First-principles data

[r2SCAN+D3(BJ)] TaW₃S₅Te₃ in #156: volume of the unit cell (Z = 1) = 250.5 Å³, volume per atom = 20.87 Å³
[DFT (PBE)] LaBiS₃ in #156: volume of the unit cell (Z = 1) = 132.7 Å³
[DFT (r2SCAN)] SrCrTiO₆ in #139: volume of the unit cell (Z = 4) = 432.0 Å³
[DFT (LDA)] Rb₂ZrCl₆ (rubidium hexachlorozirconate) in #148: volume of the unit cell (hexagonal axes) = 703.5 Å³, number of atoms in the cell = 27, volume per atom = 26.05 Å³